Computed values

Compound, Space group, Method, Remark, Result
Na3ClI2, Imm2, MACE-MPA-0 (machine-learned potential), doubtful: it relaxed to a cell whose proportions differ from the given one's by over 8%, unit cell volume 473.0 Å³; number of atoms in the cell 12
nickel molybdenum oxide (NiMoO3), "R-3, #148", DFT (PBEsol), -, "unit cell volume (hexagonal axes, 30 atoms) 297.0 Å³"
iron phosphide (Fe3P), "I-4, #82", MS2, -, unit cell volume (32 atoms) 350.7 Å³
NaF2(BF4), "P-1, #2", DFT (r2SCAN), -, unit cell volume (Z = 2) 214.4 Å³